Formula	Space group	Case	Theory	Remark	Result
Bi2Sr2O2Se3	C2/m, No. 12	O-on-Se antisite defect, Wyckoff position 4i (0.37, 0, 0.29)	r2SCAN with HSE06 band edges	further charges may be stable	emission width at 300 K (hole capture at charge -2) 0.40 eV
SrSi6N8	Imm2	C on N's site, site 4d at 0 0.32 0.14	r2SCAN with HSE06 band edges	-	emission width at 300 K (electron capture at charge 0) 0.62 eV
BaP8 (barium phosphide)	P-1, No. 2	Se replacing P, Wyckoff position 2i (0.1, 0.38, 0.67)	r2SCAN with HSE06 band edges	-	emission width at 300 K (hole capture at charge 0) 0.36 eV
BiVO4	Pbcn	Sn on Bi's site	r2SCAN with HSE06 band edges	-	emission width at 300 K (hole capture at charge -1) 0.56 eV